Calculated properties

Nb3Br8 [R-3m]
functional: optB88-vdW
magnetic moment per formula unit: 0.00 μB

Ba2RuZnO6 [Fm-3m]
functional: optB86b-vdW
remark: not the ground state
magnetic moment per formula unit: 2.00 μB

Ba2GdTaO6 [Fm-3m]
functional: GGA-PBEsol
magnetic moment per formula unit: 7.0 μB

LuFe2Al10 [Cmcm]
functional: r²SCAN
magnetic moment per formula unit: 0.00 μB

Cs2LiTlF6 [Fm-3m]
functional: r²SCAN
magnetic moment per formula unit: 0.00 μB

Bi2RuFeO6 [R3]
functional: r²SCAN
remark: another spin order may be lower
magnetic moment per formula unit: 4.86 μB

CaMgTe2 [R-3m]
functional: r2SCAN+rVV10
magnetic moment per formula unit: 0.00 μB

NaCa2SiN3 [C2/m]
functional: r²SCAN
magnetic moment per formula unit: 0.00 μB

Pd2SBr2 [I41/amd]
functional: r2SCAN+rVV10
magnetic moment per formula unit: 0.00 μB

K2Cu3Ge5O14 [P-1]
functional: r2SCAN+U+rVV10
magnetic moment per formula unit: 0.00 μB

CoAg [P3m1]
functional: GGA-PBEsol
remark: another spin order may be lower
magnetic moment per formula unit: 1.67 μB

Co3Pt2PdNi2 [Pmmm]
functional: r2SCAN-L
remark: another spin order may be lower
magnetic moment per formula unit: 8.27 μB